Computed values

With r²SCAN, we obtain for ScRh2Al (Fm-3m) a maximum phonon energy of 48 meV. With PBEsol + spin-orbit coupling, we obtain for cubic TaC a maximum phonon energy of 85 meV. With r²SCAN, we obtain for Hf2Au (I4/mmm) a maximum phonon energy of 21 meV. Calculations on BaZn3 (Pmmn) with r²SCAN yield a maximum phonon energy of 26 meV. With r²SCAN, we obtain for La2YO3 (P-3m1) a maximum phonon energy of 49 meV. Calculations on MgNi3Si6 (R-3m) with r²SCAN yield a maximum phonon energy of 53 meV. With r²SCAN, we obtain for YbAuBi (P63mc) a maximum phonon energy of 15 meV. With r²SCAN, we obtain for ScPd6Sb (P4/mmm) a maximum phonon energy of 27 meV. With PBEsol on HSE06 bands + spin-orbit coupling, we obtain for holes in Mg2GeO4 (Fd-3m) a maximum phonon energy of 100 meV. Calculations on Ca2PtGe3 (P6/mmm) with r²SCAN yield a maximum phonon energy of 33 meV. Calculations on Ba2Ru2As2N (C2/m) with r²SCAN yield a maximum phonon energy of 90 meV. With r²SCAN, we obtain for Ti3Ni4Zn (R-3m) a maximum phonon energy of 37 meV. With PBEsol + spin-orbit coupling, we obtain for CaAu (Cmcm) a maximum phonon energy of 24 meV. Calculations on YPt5Al2 (I4/mmm) with r²SCAN yield a maximum phonon energy of 48 meV. With r²SCAN, we obtain for Ti2ZnN MAX phase a maximum phonon energy of 77 meV. Calculations on YPd2Sn (Fm-3m) with r²SCAN yield a maximum phonon energy of 23 meV. With r²SCAN, we obtain for Y3Ag2Al7 (R-3m) a maximum phonon energy of 50 meV. With r²SCAN, we obtain for CuAl (Cmcm) a maximum phonon energy of 43 meV.